{"compound": "Bi3 Lu1 O6", "space_group": "Cm", "method": "r2SCAN+U", "cell volume V [Å³]": 654.0, "number of atoms in the cell": 40}
{"compound": "Sn1 Yb1 Zn1", "space_group": "P6₃mc", "method": "DFT-r2SCAN", "cell volume V (Z = 2) [Å³]": 136.5}
{"compound": "Ge1 O4 Sn1", "space_group": "P-42₁m", "method": "DFT-HSE06", "cell volume V (12 atoms) [Å³]": 127.2}
{"compound": "LaNiSi", "space_group": "I41md", "method": "DFT-r2SCAN", "cell volume V [Å³]": 245.2, "number of formula units Z": 4, "volume per atom [Å³]": 20.43}
{"compound": "Li1 Lu1 O2", "space_group": "R-3m", "method": "PET-MAD-S 1.6+D3(BJ) (machine-learned potential)", "cell volume V (hexagonal axes, 12 atoms) [Å³]": 133.9}
{"compound": "C2 Nb1 Ta1", "space_group": "C2/m", "method": "DFT-r2SCAN", "cell volume V [Å³]": 268.8, "number of atoms in the cell": 24}
{"compound": "Mn1 O8 Sb1 Sn2", "space_group": "Cmmm", "method": "r2SCAN+U", "cell volume V [Å³]": 276.0, "number of formula units Z": 2}
{"compound": "Pt2 Tl1 Zn1", "space_group": "P4/mmm", "method": "PET-OMat-S (machine-learned potential)", "cell volume V (Z = 1) [Å³]": 68.96}